DFT results

Formula, Symmetry, Functional, Mean Bader atomic volume of nitrogen [Å^3], Mean Bader atomic volume of hydrogen [Å^3], Mean Bader atomic volume of phosphorus [Å^3], Mean Bader atomic volume of oxygen [Å^3]
NH4H2PO2, Cmme, r2SCAN+rVV10, 15.6, 4.3, 4.6, 17.3